Simulation summary

[r²SCAN] BaCaMg2Si2 (P-3m1, no. 164): volume of the conventional unit cell (6 atoms) = 156.6 Å³
[TPSS] AgAu (P-6m2, no. 187): conventional cell volume (Z = 1) = 34.58 Å³
[rigid-ion Morse (force field)] BaO6SrTiZr (F-43m, no. 216): unit cell volume = 537.4 Å³, number of atoms in the cell = 40
[rSCAN] ZrCoPtZn (F-43m): cell volume V (16 atoms) = 246.4 Å³
[optB88-vdW] HfS7SeSn3 (Pm, no. 6): conventional cell volume (12 atoms) = 286.5 Å³, volume per atom = 23.87 Å³
[r²SCAN] Hf2ZrB6 (P6/mmm): unit cell volume = 90.09 Å³, number of atoms in the cell = 9
[r2SCAN+rVV10] Cs2GaInSe4 (C2/m, no. 12): unit cell volume = 1049 Å³, number of formula units Z = 4
[r²SCAN] Fe3Co4Ge2 (P-3m1): volume of the conventional unit cell (Z = 1) = 104.4 Å³, volume per atom = 11.60 Å³
[SevenNet-0 (machine-learned potential)] HfN4Nb2V (P2/m, no. 10): unit cell volume = 85.21 Å³, number of formula units Z = 1
[r²SCAN] Ti3B4C (P63/mmc): unit cell volume = 142.9 Å³, number of formula units Z = 2
[GGA-PBEsol] O4ScY (Cm, no. 8): unit cell volume (Z = 2) = 138.6 Å³, volume per atom = 11.55 Å³
[r2SCAN+U+rVV10] Cl6RuTi (P31m, no. 157): unit cell volume (8 atoms) = 185.6 Å³
[PBE+D3] cesium lead chloride (I4/mcm, no. 140): conventional cell volume = 735.2 Å³, number of formula units Z = 4
[GGA-PBEsol] FeCoNi3 (Cm): unit-cell volume = 105.5 Å³, number of formula units Z = 2
[PET-OMat-S (machine-learned potential)] Au12Ge (Im-3): cell volume = 476.3 Å³, number of formula units Z = 2, volume per atom = 18.32 Å³
[r2SCAN+U] LuY7Ni4F32 (Cm): unit cell volume (88 atoms) = 1137 Å³
[r2SCAN+rVV10] In3O4P (P63, no. 173): volume of the conventional unit cell (16 atoms) = 276.0 Å³
[rMS-RPBEl] Au3Cu (P63/mmc): volume of the unit cell = 126.5 Å³, number of formula units Z = 2
[r2SCAN+rVV10] PtGeTe4 (C2/m): unit cell volume (Z = 2) = 312.8 Å³, volume per atom = 26.07 Å³
[r2SCAN+rVV10] AlInSc (F-43m, no. 216): cell volume = 271.9 Å³, number of atoms in the cell = 12, volume per atom = 22.66 Å³
[HSE] ordered In0.75Al0.25N (Pm, no. 6): cell volume V (8 atoms) = 112.4 Å³
[HSE] Ca2LaN2 (C2/m): unit cell volume = 222.7 Å³, number of atoms in the cell = 10
[r2SCAN+rVV10] bismuth oxide (Iba2, no. 45): volume of the unit cell (20 atoms) = 340.0 Å³, volume per atom = 17.00 Å³
[r²SCAN] IrSnZr (Pnma, no. 62): unit-cell volume (12 atoms) = 235.8 Å³
[HSE] CaPb2Te3 (C2/c, no. 15): unit-cell volume (24 atoms) = 817.6 Å³
[r²SCAN] InRh5Sc2 (Pbam, no. 55): unit cell volume = 249.8 Å³, number of formula units Z = 2
[r2SCAN+U] GaO5SrW (C2/c, no. 15): unit cell volume = 435.2 Å³, number of atoms in the cell = 32
[MACE-MPA-0 (machine-learned potential)] Ac4Cu4O4S3Se (I4mm, no. 107): unit cell volume = 610.3 Å³, number of formula units Z = 2
[PET-OMat-S (machine-learned potential)] Co8Mo (I4/mmm, no. 139): volume of the conventional unit cell = 201.7 Å³, number of formula units Z = 2
[r²SCAN] TiFe6Ge4Si2 (P6/mmm) (remark: doubtful: this method may have relaxed the cell to another structure than the given one): unit cell volume = 170.7 Å³, number of atoms in the cell = 13
[rev-vdW-DF2] Ge2SbBiSe5 (P3m1): cell volume (9 atoms) = 230.4 Å³, volume per atom = 25.59 Å³
[BEEF-vdW] nickel selenide (R-3m, no. 166): unit-cell volume (hexagonal axes) = 230.0 Å³, number of atoms in the cell = 12, volume per atom = 19.17 Å³